First-principles data

Q: What does r²SCAN give for NiAlP (space group F-43m)?
A: The permittivity at 633 nm (ε1) is 15 and the permittivity at 633 nm (ε2) is 10.

Q: What does r²SCAN give for Ta3VGe2C2 (space group P3m1)?
A: The permittivity at 633 nm (ε1) is -0.54 and the permittivity at 633 nm (ε2) is 18.

Task: estimate the r²SCAN result for BaZnIn (space group P-6m2).
Answer: permittivity at 633 nm (ε1) -4.5 and permittivity at 633 nm (ε2) 7.8

Task: estimate the r2SCAN+rVV10 result for TaNiSe3 (space group Ama2).
Answer: permittivity at 633 nm (ε1) 5.5 and permittivity at 633 nm (ε2) 11

Q: What does r²SCAN give for Y3Ag2Ga (space group P-3m1)?
A: The permittivity at 633 nm (ε1) is -0.23 and the permittivity at 633 nm (ε2) is 13.

Q: What does r²SCAN give for Y4Pd3Sn (space group Pmm2)?
A: The permittivity at 633 nm (ε1) is -3.1 and the permittivity at 633 nm (ε2) is 14.

Task: estimate the r²SCAN result for Mg2Ag2Zn5Al (space group P4/mbm).
Answer: permittivity at 633 nm (ε1) -28 and permittivity at 633 nm (ε2) 22

Task: estimate the r²SCAN result for Hf7Bi (space group I4/mmm).
Answer: permittivity at 633 nm (ε1) 0.36 and permittivity at 633 nm (ε2) 19

Q: What does r²SCAN give for LuAuIn (space group P-62m)?
A: The permittivity at 633 nm (ε1) is -3.6 and the permittivity at 633 nm (ε2) is 20.

Task: estimate the r²SCAN result for ScPt5Ga (space group P4/mmm).
Answer: permittivity at 633 nm (ε1) 9.6 and permittivity at 633 nm (ε2) 33

Q: What does r²SCAN give for ZnNb6Te8 (space group P-3)?
A: The permittivity at 633 nm (ε1) is 9.2 and the permittivity at 633 nm (ε2) is 20.

Task: estimate the r²SCAN result for CuGaAl2 (space group P4/mmm).
Answer: permittivity at 633 nm (ε1) -39 and permittivity at 633 nm (ε2) 33

Task: estimate the r²SCAN result for Sr2Rh2Sn (space group Fdd2).
Answer: permittivity at 633 nm (ε1) -0.50 and permittivity at 633 nm (ε2) 15

Task: estimate the r²SCAN result for YbPd2Si2 (space group I4/mmm).
Answer: permittivity at 633 nm (ε1) -9.4 and permittivity at 633 nm (ε2) 13

Task: estimate the r2SCAN+rVV10 result for Y3AlSe2 (space group Immm).
Answer: permittivity at 633 nm (ε1) 0.93 and permittivity at 633 nm (ε2) 11

Q: What does r²SCAN give for CaTaGe3 (space group P63/mmc)?
A: The permittivity at 633 nm (ε1) is 4.7 and the permittivity at 633 nm (ε2) is 21.

Task: estimate the r2SCAN+rVV10 result for USb (space group R-3m).
Answer: permittivity at 633 nm (ε1) 7.0 and permittivity at 633 nm (ε2) 11

Task: estimate the r²SCAN result for Ag2AuGe (space group C2/c).
Answer: permittivity at 633 nm (ε1) -17 and permittivity at 633 nm (ε2) 16

Task: estimate the r²SCAN result for La2Rh5As2 (space group P4/mmm).
Answer: permittivity at 633 nm (ε1) -4.5 and permittivity at 633 nm (ε2) 18

Task: estimate the r²SCAN result for Sc3PTe2 (space group C2/m).
Answer: permittivity at 633 nm (ε1) 4.7 and permittivity at 633 nm (ε2) 7.6

Task: estimate the r²SCAN result for La3Pd2CuAl3 (space group P-62m).
Answer: permittivity at 633 nm (ε1) -3.8 and permittivity at 633 nm (ε2) 22

Q: What does r²SCAN give for Mg3Al (space group P63/mmc)?
A: The permittivity at 633 nm (ε1) is -32 and the permittivity at 633 nm (ε2) is 19.

Task: estimate the r²SCAN result for Hf4CuGa3 (space group Pmm2).
Answer: permittivity at 633 nm (ε1) -3.8 and permittivity at 633 nm (ε2) 12

Q: What does r²SCAN give for TmCu4Al8 (space group I4/mmm)?
A: The permittivity at 633 nm (ε1) is -4.3 and the permittivity at 633 nm (ε2) is 34.